{"compound": "triclinic Br3 Cl3 Ge1 K1 Sc1", "space_group": "No. 1", "method": "DFT-r2SCAN", "unit cell volume (Z = 1) [Å³]": 285.5}